First-principles data

rocksalt potassium iodide by HSE06, corrected for spin-orbit coupling → theoretical E<sub>g</sub> 4.53 eV [experimental value: band gap = 6.0 eV (rocksalt)]